First-principles data

[r²SCAN+rVV10 and r²SCAN] hafnium trisulfide (HfS3) [No. 11]: electron Fröhlich parameter αe = 0.759, polaronic binding energy of a conduction electron = 26 meV, electron polaron effective mass = 0.82 m0, averaged LO-phonon energy ELO = 34 meV
[r²SCAN+rVV10 and r²SCAN] 1T-platinum disulfide: electron Fröhlich parameter αe = 0.051, polaronic binding energy of a conduction electron = 2.1 meV, electron polaron effective mass = 0.32 m0, averaged LO-phonon energy ELO = 40 meV
[r²SCAN] Ba2LuBiO6 [No. 148]: electron Fröhlich parameter αe = 1.78, polaronic binding energy of a conduction electron = 94 meV, electron polaron effective mass = 0.52 m0, Fröhlich α (holes) = 3.60, hole polaron stabilization energy = 195 meV
[r²SCAN+rVV10 and r²SCAN] K3OCl [No. 62]: electron Fröhlich parameter αe = 3.92, polaronic binding energy of a conduction electron = 126 meV, electron polaron effective mass = 1.1 m0, Fröhlich α (holes) = 9.42, averaged LO-phonon energy ELO = 30 meV